AuAsTe2 [P3m1]; PET-OMAD-S (machine-learned potential) (remark: doubtful: it relaxed to a cell whose proportions differ from the given one's by over 8%); unit cell volume: 115.5 Å³; number of formula units Z: 1
CuFe₂Zr₃ [#123]; r²SCAN; unit cell volume: 97.44 Å³; number of formula units Z: 1